DFT (PBEsol) predicts that GaLa4Mg2N2Tl [I4/mmm] has a unit-cell volume of 452.6 Å³, a number of formula units Z of 2 and a volume per atom of 22.63 Å³. MACE-MPA-0 (machine-learned potential) predicts that ClMg2P [R3m] has a volume of the conventional unit cell (hexagonal axes) of 304.8 Å³ and a number of atoms in the cell of 12. DFT (PBE) gives Ti2TaVSi4 [Pmm2] a volume of the conventional unit cell of 118.7 Å³, a number of formula units Z of 1 and a volume per atom of 14.84 Å³. PET-OMAD-S (machine-learned potential) gives ordered In0.75Ga0.25Se [I-42m] a unit cell volume (16 atoms) of 408.3 Å³. HSE06 hybrid DFT predicts that NiSeTl [C2/m] (remark: doubtful: it relaxed to a cell whose proportions differ from the given one's by over 8%) has a volume of the conventional unit cell of 281.5 Å³, a number of formula units Z of 4 and a volume per atom of 23.46 Å³. DFT (PBE) gives rocksalt scandium nitride a unit cell volume (Z = 4) of 91.82 Å³ and a volume per atom of 11.48 Å³. rigid-ion Morse (force field) predicts that BaO3Sr2 [Immm] has a unit cell volume (Z = 2) of 219.1 Å³. PET-OMat-S (machine-learned potential) predicts that Ge4SnTe5 [R3m] has a unit cell volume (hexagonal axes) of 879.7 Å³ and a number of formula units Z of 3. r2SCAN meta-GGA predicts that AsCsF7Sb [P-1] has a volume of the conventional unit cell of 388.4 Å³, a number of formula units Z of 2 and a volume per atom of 19.42 Å³. PBE+D3(BJ) gives Cl2CsK [P4/mmm] a unit-cell volume of 127.6 Å³ and a number of formula units Z of 1. r2SCAN meta-GGA gives lithium ruthenate [C2/c] a conventional cell volume (Z = 4) of 210.2 Å³. rigid-ion Morse (force field) gives Ba2O3Sr [Cmcm] a conventional cell volume of 470.8 Å³, a number of formula units Z of 4 and a volume per atom of 19.62 Å³. r2SCAN meta-GGA predicts that CsPtGa4Sn2 [P4/mmm] has a unit-cell volume (Z = 1) of 210.8 Å³. r2SCAN+D4 predicts that BO3Sb [Pc] has a unit cell volume (10 atoms) of 138.4 Å³. r2SCAN meta-GGA gives Ba3NiTe4 [I-4m2] a volume of the unit cell of 3601 Å³, a number of atoms in the cell of 96 and a volume per atom of 37.51 Å³. DFT (PBEsol) gives Cu8Ga7O16Y [C2/m] a cell volume of 727.7 Å³ and a number of atoms in the cell of 64. r2SCAN+U gives potassium gadolinium molybdate [P-1] a unit-cell volume (24 atoms) of 345.8 Å³. DFT (PBEsol) predicts that KAlO2 [P63/mmc] has a cell volume (8 atoms) of 88.82 Å³ and a volume per atom of 11.10 Å³. DFT (PBE) predicts that Sn2GeS3 [P-3m1] has a unit cell volume of 140.0 Å³ and a number of formula units Z of 1. r2SCAN meta-GGA gives ordered Ba0.25Sr0.5Ca0.25Se0.25S0.75 [Pm] a conventional cell volume of 230.3 Å³ and a number of atoms in the cell of 8. GFN1-xTB (tight binding) gives MoS8W3 [Pmm2] a volume of the unit cell of 205.9 Å³, a number of formula units Z of 1 and a volume per atom of 17.16 Å³. DFT (PBEsol) predicts that GaInLa2 [P4/mmm] has a cell volume V of 110.1 Å³, a number of formula units Z of 1 and a volume per atom of 27.53 Å³. DFT (PBEsol) gives O8PbSc4Sr [P-31m] a conventional cell volume of 227.7 Å³ and a number of formula units Z of 1. r2SCAN meta-GGA gives AlCsS2 [C2/c] a unit-cell volume (Z = 4) of 503.0 Å³.